Computed values

r2SCAN+D3(BJ) gives a sheet of HfSn3S5Se3 [Pm] (1 layer) an energy of cleavage of 0.3 J m-2. HSE06+D3 gives a sheet of silicon(II) sulfide [Cmc21] (2 layers) an energy of cleavage of 0.2 J m-2. r2SCAN+D3(BJ) gives a sheet of SbGaSe2Te [Pm] (2 layers) an energy of cleavage of 0.3 J m-2. SevenNet-l3i5+D3(BJ) (machine-learned potential) gives a sheet of cadmium dichloride [R-3m] (1 layer) an energy of cleavage of 0.2 J m-2. rVV10 predicts that a sheet of USb2O6 [C2/m] (2 layers) has an energy of cleavage of 0.7 J m-2. r2SCAN+D3(BJ) predicts that a sheet of ZrSnS4 [C2/m] (1 layer) has an energy of cleavage of 0.3 J m-2. r2SCAN+D3(BJ) gives a sheet of W2S3Te [P2/m] (2 layers) an energy of cleavage of 0.5 J m-2. HSE06+D3 gives a sheet of InBiS [C2/m] (1 layer) an energy of cleavage of 0.2 J m-2. rVV10 gives a sheet of Hf2Sn3Se10 [C2/m] (1 layer) an energy of cleavage of 0.4 J m-2. LDA gives a sheet of GeBi2S2Te2 [R3m] (2 layers) an energy of cleavage of 0.5 J m-2. HSE06+D3 gives a sheet of Re2SSe3 [P-1] (2 layers) an energy of cleavage of 0.3 J m-2. rVV10 gives a sheet of ZrTiSe2Te2 [Pm] (2 layers) an energy of cleavage of 0.4 J m-2.